Calculated properties

| crystal | symmetry | method | remark | result |
|---|---|---|---|---|
| TeZn | P6₄22 | Stillinger-Weber (force field) | doubtful: it relaxed to a cell whose proportions differ from the given one's by over 8% | unit cell volume (6 atoms) 160.8 Å³ |
| MgCo2RhC | P4/mmm | DFT (r2SCAN) | - | cell volume (5 atoms) 58.55 Å³ |
| AsB₂Ni₅Zn₂ | P4/mbm | DFT-PBE | - | volume of the unit cell 217.8 Å³; number of atoms in the cell 20 |
| GeHfO₈Sn₂ | Cm | vdW-DF2 | - | volume of the conventional unit cell 347.6 Å³; number of formula units Z 2 |
| C₁₄H₁₅ClN₂O | P1̄ | r²SCAN+rVV10 | - | unit-cell volume (66 atoms) 599.3 Å³ |
| B₂Co₃Lu | P6/mmm | DFT (LDA) | - | volume of the conventional unit cell (6 atoms) 59.94 Å³; volume per atom 9.990 Å³ |
| GaO₃Sb | P4mm | rev-vdW-DF2 | - | unit cell volume (Z = 1) 62.80 Å³ |
| dolomite-type B₂CaO₆Sn | - | PET-OMat-S (machine-learned potential) | - | unit cell volume (hexagonal axes, Z = 3) 342.4 Å³; volume per atom 11.41 Å³ |
| IrMoNb₂ | P4/mmm | DFT-PBEsol | - | cell volume V 64.35 Å³; number of formula units Z 1; volume per atom 16.09 Å³ |
| AgAl₄Ba₂Mg | C2/m | DFT (r2SCAN) | - | cell volume V 456.3 Å³; number of formula units Z 2 |
| N₂OTi₂ | Cmc2₁ | DFT-PBEsol | - | conventional cell volume 325.4 Å³; number of formula units Z 4; volume per atom 16.27 Å³ |
| CGaTi₂ | R3m | hybrid DFT (HSE06) | - | unit-cell volume (hexagonal axes, Z = 3) 162.2 Å³ |
| Hf₂S₃Se | P3m1 | PBE+D3(BJ) | - | unit cell volume 270.0 Å³; number of formula units Z 2; volume per atom 22.50 Å³ |
| HgMg₂Se₅Zn₂ | I4̄m2 | r²SCAN+D4+SOC | - | unit cell volume (20 atoms) 501.7 Å³ |
| Ge₂P₂S₆ | C2/m | r²SCAN+rVV10 | - | cell volume 447.4 Å³; number of formula units Z 2; volume per atom 22.37 Å³ |
| Al₅Ga₂InN₈ | Pm | BEEF-vdW | - | unit cell volume 185.1 Å³; number of formula units Z 1 |
| BiF₄O₄P₃ | P1 | r²SCAN+D4 | - | volume of the conventional unit cell 185.2 Å³; number of atoms in the cell 12; volume per atom 15.43 Å³ |
| O₄SiSn | Cmmm | DFT-PBEsol | - | conventional cell volume 119.5 Å³; number of atoms in the cell 12; volume per atom 9.961 Å³ |
| B₂CaLaPd₈ | P6/mmm | DFT (r2SCAN) | - | volume of the conventional unit cell 194.3 Å³; number of atoms in the cell 12; volume per atom 16.19 Å³ |
| CaFe₂O₄ | Cmc2₁ | r²SCAN+U | - | cell volume 745.4 Å³; number of atoms in the cell 56 |
| Al₄AsBP₄ | R3m | hybrid DFT (HSE06) | - | volume of the conventional unit cell (hexagonal axes, 30 atoms) 575.1 Å³ |
| Ge₂LaO₈Ta | I4̄m2 | DFT-PBE | - | unit cell volume 312.1 Å³; number of atoms in the cell 24 |
| CTe₂ | R3̄c | optPBE-vdW | - | volume of the conventional unit cell (hexagonal axes, Z = 24) 2681 Å³ |
| Au₂Sb₂Tl | C2/m | r²SCAN+rVV10 | - | unit cell volume (10 atoms) 252.1 Å³; volume per atom 25.21 Å³ |